Computed values

With HSE, we obtain for GaAl2Te3 (space group C2/m, no. 12) a calculated electronic band gap of 2.24 eV.